Computed values

CNb$_3$Pd (Cmcm, No. 63); DFT (r2SCAN); Nb 4d PDOS at E$_F$ (states/eV/Nb atom): 0.96; Pd 4d PDOS at E$_F$ (states/eV/Pd atom): 0.39; C 2p PDOS at E$_F$ (states/eV/C atom): 0.079
CHfInSc$_2$ (P4/mmm, No. 123), [110] axis strained uniaxially by +1.5%; hybrid DFT (HSE06); lowest optical phonon frequency at Γ (imaginary shown as negative): 119.0 cm-1
HfTiGa2 (P4/mmm); DFT (PBEsol); formation energy from the elements: -0.48 eV atom⁻¹
Ca$_3$In$_{12}$Mg (P4/mmm, No. 123); DFT (r2SCAN); principal EFG component V$_{zz}$ at the Mg site: -0.01 ×10²¹ V/m²
LiO$_4$PRb$_2$ (Cmc2$_1$, No. 36); DFT (r2SCAN); highest lattice vibrational frequency: 1092 cm-1; highest LO phonon frequency at Γ: 1091 cm-1; average phonon frequency: 390 cm-1; Θ$_D$ from the first moment of the phonon DOS: 748 K; max. phononic bandgap width: 303 cm-1; E$_{ZPE}$: 72.5 meV atom⁻¹
CdCl$_6$Cs$_2$Li$_2$ (C2/m, No. 12); r2SCAN+rVV10; hull distance: 61 meV atom⁻¹; cohesion energy: 3.26 eV atom⁻¹; crystallographic density D$_x$: 3.23 g/cc
BCl$_4$KO$_{12}$S$_4$ (Cc, No. 9); DFT (r2SCAN); CBM effective mass: 2.80 mₑ
AlAs$_3$Ca$_3$ (Pnma, No. 62); DFT (r2SCAN); hydrostatic pressure coefficient of the energy gap: -34.5 meV/GPa; calculated V(dE_g/dV): 1.70 eV; calculated rate of change of the minimum vertical gap with the natural logarithm of volume: 1.70 eV; K: 49.4 GPa
orthorhombic O$_5$TiY$_2$ (Pnma, No. 62), Ti-site Nb (Nb$_\text{Ti}$); r2SCAN with HSE06 band edges; ZPL energy for hole capture by the 0 charge state: 4.17 eV; d$_{FC}$ (hole capture, initial charge state 0): 0.86 eV; ⟨ħω⟩ (h⁺ capture, initial q = 0): 79 meV; lower-bound Huang-Rhys factor for capture of a hole by the defect with charge 0: 10.8; luminescence band maximum for radiative capture of a hole by the defect with charge 0: 3.32 eV
LaNbO$_3$ (Pma2, No. 28); DFT (r2SCAN); formation energy from the elements: -3.23 eV atom⁻¹
La$_2$MnN$_4$ (Pnma, No. 62); hybrid DFT (HSE06); calculated bandgap: 0.32 eV
CN$_2$VW$_2$ (Amm2, No. 38); DFT (PBEsol) (remark: without LO-TO splitting); highest Γ-point phonon frequency: 699 cm-1
ScCo4Ga3 (P4/mmm); DFT (r2SCAN); Sc 3d PDOS at E$_F$ (states/eV/Sc atom): 0.18; Co 3d PDOS at E$_F$ (states/eV/Co atom): 0.43; Ga 4s PDOS at E$_F$ (states/eV/Ga atom): 0.018; Ga 4p PDOS at E$_F$ (states/eV/Ga atom): 0.13
Rh$_3$WZn$_2$ (P4/mmm, No. 123); DFT (r2SCAN); density of states at the Fermi level with spin-orbit coupling: 0.55 per eV per atom; cohesion energy calculated with SO coupling: 4.74 eV atom⁻¹
Ga$_{11}$NO$_{15}$ (P1, No. 1); hybrid DFT (HSE06); calculated band gap including spin-orbit coupling: 3.49 eV
As$_4$Ba$_2$CaIn$_2$ (C2/m, No. 12); r2SCAN+rVV10; distance between the nearest indium and arsenic atoms: 2.57 angstrom; distance between the nearest calcium and arsenic atoms: 3.01 angstrom; distance between the nearest barium and arsenic atoms: 3.38 angstrom
La$_2$MnNi$_3$Sn$_4$ (P$\bar{4}$m2, No. 115); DFT (PBEsol) (remark: not the ground state); magnetization M: 0.32 μB per atom
AsInSr (P3m1, No. 156); DFT (r2SCAN); CBM effective mass: 0.26 mₑ
chalcopyrite GaInSb$_2$, for T = 600 K; r2SCAN+rVV10; lattice contribution to the thermal conductivity: 5.9 W/m-K; lattice thermal conductivity κ$_{pure}$ of isotopically pure material: 5.9 W/m-K; lattice thermal conductivity including grain-boundary scattering (100 nm grains): 2.7 W/m-K; thermal diffusivity of the lattice: 4.5 mm²/s; volumetric heat capacity at constant volume: 1.31 MJ/(m³ K); heat-capacity-weighted anharmonic phonon linewidth as a percentage of frequency: 1.9
Cu2AsO5 (Cmcm); DFT (r2SCAN); ΔE to next VB (same spin): 0.00 eV
AgCu$_3$Pt (R3m, No. 160); EAM (force field); Hill-averaged shear modulus G$_H$: 37.32 GPa; Young's modulus (Voigt–Reuss–Hill average): 102.9 GPa; elastic constant C$_{11}$: 210.9 GPa; elastic constant C$_{12}$: 119.4 GPa; elastic constant C$_{13}$: 97.95 GPa; elastic constant C$_{33}$: 219.3 GPa
AsNi$_2$Se$_2$ (P6$_3$/mmc, No. 194), sheet, 2 monolayers; PBEsol+DMFT; maximum PM-phase persistent d-shell moment: 0.072 μB; largest instantaneous d-shell moment m$_{inst}$: 1.044 μB; quasiparticle mass renormalization: 1.170
hexagonal Ti$_2$GaC(0001)/tetragonal BiOI(001) stack; r2SCAN+rVV10; closest atomic contact across the interface: 2.70 angstrom
Cr$_3$GaSe$_8$V (R3m, No. 160); r2SCAN + SOC; MCA constant: 0.22 MJ/m³; magneto-crystalline anisotropy energy E$_{MCA}$: 0.097 meV per magnetic atom; magnetocrystalline anisotropy field μ₀H_A: 1.3 T; hardness parameter κ: 1.27; upper bound on (BH)_max: 34 kJ/m³; spin magnetisation: 0.42 T
Ca2Pd6As3 (P31m), Sc substituting for Ca, 1 in 6; DFT (PBEsol); near-Fermi-level density of states (DOS, window half-width ≈ 0.4 eV): 0.373 states/eV per atom
CuHfInNi (P$\bar{3}$m1, No. 164); WC; near-Fermi-level density of states (DOS, window half-width ≈ 0.4 eV): 0.533 states/eV per atom
Ga$_3$PtSr (Cmcm, No. 63); DFT (r2SCAN); plasma frequency ω$_p$: 4.01 eV; square root of the mean-square Fermi velocity: 6.81 ×10⁵ m/s; product of electrical resistivity ρ and carrier mean free path λ: 22.3 ×10⁻¹⁶ Ω m²; ħω_p,min: 3.71 eV; largest principal plasma frequency: 4.22 eV; product of resistivity and electron mean free path along the most favourable axis: 21.1 ×10⁻¹⁶ Ω m²
Ti$_5$VZn$_2$ (I4/mmm, No. 139); DFT (r2SCAN); principal EFG component V$_{zz}$ at the V site: -4.97 ×10²¹ V/m²; vanadium electric field gradient (EFG) asymmetry parameter: 0.00; magnitude of the V quadrupole coupling constant: 6.25 MHz; highest zero-field quadrupole resonance frequency of the V nuclei: 1.34 MHz; principal EFG component V$_{zz}$ at the Zn site: -5.42 ×10²¹ V/m²; zinc electric field gradient (EFG) asymmetry parameter: 0.00
CdSSeZn (Cm, No. 8); DFT (PBEsol) (remark: doubtful); ε$_∞$ (isotropic average): 6.819; long-wavelength index of refraction (isotropic average): 2.611
Ga$_2$ScY (Amm2, No. 38); DFT (r2SCAN); magnetization M: 0.10 μB per atom
Fe5B6 (Cmmm); DFT (r2SCAN); product of resistivity and electron mean free path along the least favourable axis: 34.6 ×10⁻¹⁶ Ω m²; spin polarization P of the electric current: -2 %
Al$_2$MgSe$_4$ (R$\bar{3}$m, No. 166); rev-vdW-DF2; magnetization M: 0.00 μB per atom